Simulation summary

crystal & symmetry & method & result & experimental value \\
\hline
BaZn$_2$O$_3$ & Cmc2$_1$ & HSEsol & atomic volume 14.5 Å^3/atom & - \\
lead germanate & P3 & r²SCAN & calculated minimum direct band gap with spin-orbit coupling 2.73 eV & band gap 3.2 eV (single crystal, approximate) \\